Calculated properties

InCuRbCsCl$_6$ (space group No. 216) by DFT-PBEsol → cell volume (40 atoms) 1016 Å³
alpha-Si$_3$N$_4$ (space group No. 159) by DFT-PBEsol → cell volume (28 atoms) 294.9 Å³
Ga$_3$RuNi$_2$Sc$_3$ (space group No. 189) by DFT-r2SCAN → cell volume 141.6 Å³, number of formula units Z 1
V$_2$CaO$_4$ (space group No. 63) by DFT-r2SCAN (remark: not the ground state; doubtful) → cell volume (Z = 4) 281.3 Å³
Ag$_2$Nb (space group No. 191) by PET-OMat-S (machine-learned potential) → cell volume (Z = 1) 52.59 Å³
CoPdAu2Sn4 (space group C2/m) by DFT-PBEsol → cell volume (16 atoms) 318.6 Å³, volume per atom 19.91 Å³
Ca$_{16}$GeV$_{15}$O$_{48}$ (space group No. 2) by r2SCAN+U → cell volume 858.4 Å³, number of formula units Z 1
TlCaSeBr (space group No. 160) by rVV10 → cell volume (hexagonal axes) 377.7 Å³, number of atoms in the cell 12
GaMo (space group No. 63) by r2SCAN+rVV10 → cell volume (8 atoms) 119.1 Å³
SrO$_4$ (space group No. 10) by DFT-r2SCAN → cell volume 74.20 Å³, number of atoms in the cell 5
BiBaO$_2$Cl (space group No. 107) by WC → cell volume 209.3 Å³, number of formula units Z 2, volume per atom 20.93 Å³
Ni$_3$Ir$_9$C$_5$ (space group No. 189) by DFT-PBE → cell volume 197.0 Å³, number of formula units Z 1
InPO$_4$ (space group No. 62) by DFT-HSE06 → cell volume 300.5 Å³, number of formula units Z 4, volume per atom 12.52 Å³
WTa$_6$ (space group No. 148) by DFT-PBEsol → cell volume (hexagonal axes) 364.1 Å³, number of atoms in the cell 21
Cs4IrS4 (space group C2/m) by SevenNet-0 (machine-learned potential) (remark: not the ground state; doubtful: it relaxed to a cell whose proportions differ from the given one's by over 8%) → cell volume (18 atoms) 685.8 Å³, volume per atom 38.10 Å³
BeNaN (space group No. 166) by r2SCAN+rVV10 → cell volume (hexagonal axes) 213.1 Å³, number of atoms in the cell 18
SrPtO3 (space group Cmcm) by DFT-HSE06 → cell volume (20 atoms) 246.6 Å³, volume per atom 12.33 Å³
Pt$_3$Mo (space group No. 139) by DFT-r2SCAN → cell volume (Z = 2) 121.3 Å³
RuBa$_2$LiO$_6$ (space group No. 225) by N12 → cell volume (Z = 4) 511.4 Å³
TaKF$_6$ (space group No. 132) by SevenNet-0 (machine-learned potential) → cell volume (Z = 2) 284.8 Å³
Pd4Co4Si3Ge (space group I4mm) by DFT-PBEsol → cell volume 301.7 Å³, number of formula units Z 2
TlNdSe$_2$ (space group No. 166) by DFT-r2SCAN (remark: not the ground state) → cell volume (hexagonal axes, Z = 3) 370.7 Å³
zinc-blende ZnS (space group No. 216) by PET-OMat-S+D3(BJ) (machine-learned potential) → cell volume 155.7 Å³, number of formula units Z 4, volume per atom 19.46 Å³
Ge6SiC (space group P3m1) by DFT-r2SCAN → cell volume (8 atoms) 158.0 Å³